N12 predicts that Mg2K2AsSb (space group P4mm, No. 99) has a unit cell volume of 171.4 Å³ and a number of formula units Z of 1. r2SCAN predicts that WTa (space group Fd-3m, No. 227) has a unit cell volume (16 atoms) of 268.2 Å³. SevenNet-l3i5 (machine-learned potential) predicts that In2NP (space group Pmc21, No. 26) has a unit cell volume of 164.3 Å³ and a number of formula units Z of 2. r2SCAN gives Mg7PbAg16Ge8O32 (space group I-4, No. 82) a unit cell volume of 1795 Å³, a number of atoms in the cell of 128 and a volume per atom of 14.02 Å³. r²SCAN+rVV10 predicts that YCa2Se3 (space group P-3m1, No. 164) has a unit cell volume (6 atoms) of 148.9 Å³ and a volume per atom of 24.81 Å³. PBE gives ordered Ta0.5Nb0.5B (space group I41md, No. 109) a unit cell volume of 182.6 Å³, a number of atoms in the cell of 16 and a volume per atom of 11.41 Å³. r2SCAN gives Al4Cu3Ru (space group P4/mmm, No. 123) a unit cell volume (Z = 1) of 104.3 Å³. PBE predicts that β-Ge3N4 (space group P63/m) has a unit cell volume of 178.1 Å³ and a number of formula units Z of 2. r2SCAN predicts that W2B3 (space group Imm2, No. 44) has a unit cell volume of 97.21 Å³, a number of formula units Z of 2 and a volume per atom of 9.721 Å³. LDA gives MgCN2 (magnesium cyanamide) (space group R-3m, No. 166) a unit cell volume (hexagonal axes, 12 atoms) of 84.74 Å³. PBEsol gives Pb2MnSc3 (space group P-3m1, No. 164) a unit cell volume (Z = 1) of 127.4 Å³. r²SCAN+SOC gives Ra2SeF2 (space group I4/mmm, No. 139) a unit cell volume of 265.8 Å³ and a number of atoms in the cell of 10. r²SCAN+rVV10 predicts that InBa2O3F (space group P4/nmm, No. 129) has a unit cell volume of 239.7 Å³ and a number of formula units Z of 2. r2SCAN gives half-Heusler NiLuSb (space group F-43m, No. 216) a unit cell volume of 241.2 Å³, a number of atoms in the cell of 12 and a volume per atom of 20.10 Å³. LDA predicts that L12 yttrium trialuminide (space group Pm-3m, No. 221) has a unit cell volume (Z = 1) of 73.27 Å³. r²SCAN+rVV10 gives Sc2CoCuSn2 (space group Pmc21) a unit cell volume (Z = 2) of 222.8 Å³.